Computed values

| Formula | Space group | System | Method | Remark | Result | experiment |
|---|---|---|---|---|---|---|
| Pd2GaAl | P21 | - | r2SCAN meta-GGA | metallic, and in good metals electrons carry most of the heat | bulk modulus divided by modulus of rigidity 2.48; P-wave velocity V_P 5.27 km/s; transverse elastic wave velocity v_t 2.70 km/s; Debye velocity 3.02 km/s; characteristic Debye temperature Θ 368 K; glass limit of κ_lat 1.0 W m-1 K-1 | - |
| Ta1 Zn2 | P6₃/mmc | - | r2SCAN meta-GGA | - | ΔE_f -0.16 eV/atom | - |
| O6 Rh2 Sr1 | P3̄1m | - | r2SCAN meta-GGA | - | ∂E_g/∂p -12.6 meV/GPa; theoretical volume deformation potential of the band gap a_V 1.18 eV; theoretical volume deformation potential of the minimum direct band gap 1.19 eV; fractional change in magnetic moment per fractional change in volume 0.31; hydrostatic bulk modulus 94.3 GPa | - |
| ZrPdGe2 | P4/nmm | on the lattice of ZrCoGe2 | DFT (PBEsol) | - | theoretical bandgap 0.00 eV | - |
| As4 Ba2 Ir3 | Fmmm | - | r2SCAN meta-GGA | - | interband ε_2 at 0.5 eV 5.7; interband ε_2 at 0.75 eV 1.9; interband ε_2 at 1 eV 3.9; interband ε_2 at 1.25 eV 4.0; interband ε_2 at 1.5 eV 4.5; interband ε_2 at 2 eV 12 | - |
| defect chalcopyrite CdAl₂Te₄ | - | Mg_Al center, site 2c at 0 0.5 0.25 | r2SCAN+rVV10 with HSE06 band edges | further charges may be stable | full width at half maximum of the emission band at 300 K for electron capture at charge 0 0.37 eV | - |
| Ag2 C9 Mg4 Mo6 Ta6 | C2/m | - | r2SCAN-L | - | saturation magnetization 0.00 T; magnitude of the spin polarisation of the Fermi-level density of states 0.00 % | - |
| MoCo | P21/m | (11-2) surface | r2SCAN meta-GGA | - | workfunction 4.52 eV | - |
| Ba5 F1 Sb3 | I4/mcm | - | r2SCAN+rVV10 | - | second-order elastic constant C11 55.7 GPa; second-order elastic constant C12 15.1 GPa; second-order elastic constant C13 20.4 GPa; second-order elastic constant C33 44.8 GPa; second-order elastic constant C44 20.2 GPa; second-order elastic constant C66 24.4 GPa | - |
| In1 Ni1 Pt2 | P4/mmm | - | r2SCAN meta-GGA | - | interband ε_2 at 0.5 eV 29; interband ε_2 at 0.75 eV 58; interband ε_2 at 1 eV 52; interband ε_2 at 1.25 eV 33; interband ε_2 at 1.5 eV 37; interband ε_2 at 2 eV 26 | - |
| In (101)/ZrO2-terminated BaZrO₃ (001) | - | - | r2SCAN+rVV10 with HSE06 band edges | - | Schottky barrier to the conduction band 1.31 eV | - |
| ScGeMoO6 | P42nm | - | r2SCAN+U shifted to the HSE06 gap | - | theoretical absorption onset energy minus bandgap 0.09 eV; photon energy at which the direct absorption coefficient reaches 10 μm⁻¹ 3.43 eV; absorption coefficient at 589 nm from direct transitions 0.00 per μm; ideal solar cell efficiency η (thickness L = 0.5 μm, direct absorption) 11.0 % | - |
| Al1 Mg5 Sc6 | Cmmm | - | r2SCAN meta-GGA | - | mean Sc Bader volume 16.9 Å3; mean Mg Bader volume 24.2 Å3; mean Al Bader volume 44.1 Å3 | - |
| Cr1 Rh4 | I4/m | - | r2SCAN meta-GGA | - | V_zz at the Cr nucleus 0.10 ×10²¹ V/m²; asymmetry parameter η of the Cr EFG tensor 0.00; abs(C_Q) for Cr 0.368 MHz; highest-frequency Cr NQR line 0.184 MHz; V_zz at the Rh nucleus 0.93 ×10²¹ V/m²; asymmetry parameter η of the Rh EFG tensor 0.97 | - |
| BeCdO2 | I-42d | at 4.5 GPa | r2SCAN meta-GGA | - | relative volume change -2.985 % | - |
| Rb2 Se3 | Cmc2₁ | at 300 K | r2SCAN+rVV10 | - | lattice thermal conductivity κ_L 0.70 W m-1 K-1; κ_lat without phonon-isotope scattering 0.70 W m-1 K-1; lattice thermal conductivity κ_L for 100 nm grains 0.59 W m-1 K-1; lattice thermal diffusivity (D_lat) 0.57 mm²/s; C_V/V 1.22 MJ/(m³ K); anharmonic phonon linewidth as a percentage of phonon frequency (weighted by heat capacity) 3.7 | - |
| K3Zn(NO3)Cl4 | Pnma | - | r2SCAN meta-GGA | - | potassium 3p occupation number per atom 6.0; DOS-weighted average of E − E_VBM over occupied K 3p states -11.68 eV; zinc 3d occupation number per atom 10; DOS-weighted average of E − E_VBM over occupied Zn 3d states -5.29 eV; nitrogen 2p occupation number per atom 1.8; DOS-weighted average of E − E_VBM over occupied N 2p states -7.69 eV | - |
| β-AlGa₀.₇₅In₀.₂₅O₃/β-Ga₂O₃ heterostructure, pseudomorphic on β-Ga₂O₃(010) | - | - | a dielectric-dependent hybrid + spin-orbit coupling | this method failed a lab check: barrier for holes | hole barrier from β-AlGa0.75In0.25O3 into β-Ga2O3 -0.069 eV | - |
| Na5 P2 Rb1 | P3m1 | - | DFT (PBEsol) | without LO-TO splitting | ω_max(Γ) 239 cm⁻¹ | - |
| Eu2 Ge3 Li1 | Pnnm | - | r2SCAN meta-GGA | - | rigidity modulus 33.9 GPa; Young's modulus E 82.3 GPa; Poisson's ratio 0.21; calculated density 6.24 g/cm^3; hydrostatic bulk modulus 47.7 GPa; elastic anisotropy (universal index) 0.34 | - |
| Bi2 Ca3 O7 | Cmc2₁ | - | r2SCAN meta-GGA | has imaginary modes; without LO-TO splitting | ω_max(Γ) 510 cm⁻¹ | - |
| lanthanum niobate | I4₁/a | - | DFT (PBEsol) | - | lowest zone-center optical phonon frequency (negative if imaginary) 78.87 cm⁻¹; mean electronic dielectric constant ε_∞ 4.768; zero-frequency electronic refractive index (directional average) 2.184; birefringence (n_e − n_o) -0.050 | LaNbO4 (C2/c): refractive index = 2.2 (at 589 nm, greatest principal value) |
| Ba1 Cl6 Rb2 Sr1 | P2₁/c | - | r2SCAN+rVV10 | - | m_e* 0.44 m_0 | - |
| Cu5 Ge2 Mn1 | P4/mmm | - | r2SCAN meta-GGA | - | second-order elastic constant C11 173 GPa; second-order elastic constant C12 93.1 GPa; second-order elastic constant C13 109 GPa; second-order elastic constant C33 174 GPa; second-order elastic constant C44 46.3 GPa; second-order elastic constant C66 55.7 GPa | - |
| zinc-blende mercury telluride | - | -4.5% biaxial strain in the (001) plane | DFT-LDA | - | lowest zone-center optical phonon frequency (negative if imaginary) 118.6 cm⁻¹ | - |
| CsNa2LaI6 | R3 | - | r2SCAN meta-GGA | - | a-axis length 8.337 Å; lattice constant c 22.80 Å; calculated density 3.918 g/cm^3; nearest-neighbor distance averaged over all atoms 3.256 Å | - |
| Ni2 Ti1 | Fd3̄m | +0.8% uniaxial strain along [001] | DFT (PBEsol) | - | lowest zone-center optical phonon frequency (negative if imaginary) -39.52 cm⁻¹ | - |
| Cr2 F11 K1 Sr2 | I4/mmm | - | r2SCAN+U | - | m_h (∥ ab) 12 m_0 | - |
| Cu1 Hf4 Pd1 | Cmmm | - | r2SCAN meta-GGA | - | rigidity modulus 57.1 GPa; Young's modulus E 150 GPa; Poisson's ratio 0.31; calculated density 12.9 g/cm^3; hydrostatic bulk modulus 135 GPa; elastic anisotropy (universal index) 0.62 | - |
| Ca3V2O7 | Cmc21 | - | r2SCAN+U | - | largest local moment 0.76 μB; saturation magnetization 0.00 T; E(lowest non-FM order) − E(FM) -15 meV per magnetic atom | - |
| Cu1 In1 S1 Se1 | Cc | F_Se center, in the growth that favours it most | r2SCAN with HSE06 band edges | - | formation energy (charge +1, Fermi level at VBM) 0.45 eV; formation energy (charge 0, Fermi level at VBM) 1.44 eV; formation energy (charge -1, Fermi level at VBM) 2.54 eV | - |
| Pt3 Ta4 Ti1 | Cmmm | - | PET-MAD-S 1.6 (machine-learned potential) | doubtful: it relaxed to a cell whose proportions differ from the given one's by over 8% | average volume per atom 16.5 A^3/atom | - |